First-principles data

RhPt3 intermetallic (Pm-3m) by r²SCAN → mean atoms-in-molecules (AIM) charge on Rh 0.28 e, mean atoms-in-molecules (AIM) charge on Pt -0.09 e
yttrium indium oxide (Y3InO6) (R-3) by r²SCAN → atomic volume 14.5 A^3/atom
Ta3W2Co intermetallic (P4/mmm) by EAM (force field) → atomic volume 16.1 A^3/atom
Mg2Zn3SeS4 (I-4m2), Mg vacancy by r²SCAN with HSE06 band edges (remark: further charges may be stable) → transition level ε(2+/0) measured from the VBM 0.68 eV, transition level ε(2+/0) measured down from the CBM 2.85 eV, transition level ε(-/2-) measured from the VBM 2.02 eV, transition level ε(-/2-) measured down from the CBM 1.51 eV
titanium tin oxide (TiSn2O4) (P4_2/mbc), H interstitial defect by r²SCAN with HSE06 band edges → unpaired-spin count for q = +1 0.00, unpaired-spin count for q = 0 1, unpaired-spin count for q = -1 0.00
Rb2NpO2Cl4 (C2/m) by HSE → theoretical bandgap energy 3.31 eV
orpiment (diarsenic trisulfide) (P2_1/c), temperature: 600 K by r²SCAN+rVV10 → lattice contribution to the thermal conductivity along a within one grain of size 100 nm 1.2 W m-1 K-1, intragrain lattice thermal conductivity along b for a grain size of 100 nm 0.42 W m-1 K-1, lattice thermal conductivity κ_L of an individual 100 nm crystallite along the c axis 2.5 W m-1 K-1
potassium platinum oxide (KPtO3) (R-3) by r²SCAN → bulk elastic modulus 80 GPa